Computed values

[HSE06] Na2PtH6 (Fm-3m), Pt_i center: (-/0) thermodynamic transition level above the valence band edge = 4.19 eV, (-/0) thermodynamic transition level below the conduction band edge = 0.41 eV